LuPdAl (space group P-62m, No. 189), hydrogen at an interstitial site; r2SCAN; H–host binding energy for a single guest atom: 0.48 eV; change in cell volume induced by one extra hydrogen atom: 2.4 Å³; net cell magnetic moment change ΔM for one added H atom: 0.00 μB